orthorhombic TaRhSi [Pnma, no. 62] by r²SCAN -> conventional cell volume 173.9 Å³, number of atoms in the cell 12, volume per atom 14.49 Å³
trigonal Ni2Pd4Au3In3 [P3m1, no. 156] by PET-OMat-S (machine-learned potential) -> volume of the unit cell (12 atoms) 199.5 Å³
triclinic La4Y2Ge3Se3 [P-1, no. 2] by PBEsol -> cell volume V (12 atoms) 325.1 Å³, volume per atom 27.09 Å³
rock-salt LaTe [Fm-3m] by PBEsol -> unit cell volume 260.9 Å³, number of formula units Z 4, volume per atom 32.61 Å³
orthorhombic Ta2MoPt5 [Cmmm, no. 65] by HSE06 -> cell volume V (16 atoms) 247.9 Å³
trigonal Mg2LuAs2 [P-3m1, no. 164] by PET-OMAD-S (machine-learned potential) -> cell volume 107.8 Å³, number of atoms in the cell 5
triclinic LaAu3Sb2 [P-1, no. 2] by r²SCAN -> cell volume V 284.4 Å³, number of formula units Z 2
monoclinic Ag6Au2Te3S [C2, no. 5] by r2SCAN+rVV10 -> unit cell volume 1063 Å³, number of formula units Z 4, volume per atom 22.14 Å³
orthorhombic La3Pd3Al [Cmcm, no. 63] by r²SCAN -> volume of the conventional unit cell 675.1 Å³, number of formula units Z 4, volume per atom 24.11 Å³
tetragonal TiMoSb3 [P-4c2, no. 116] by r²SCAN -> cell volume V (20 atoms) 421.6 Å³
rhombohedral MgZnMo2N4 [R3m, no. 160] by r²SCAN -> unit cell volume (hexagonal axes) 244.8 Å³, number of formula units Z 3, volume per atom 10.20 Å³
LiCo(CN2)2 [Pnnm] by r²SCAN -> cell volume 148.8 Å³, number of formula units Z 2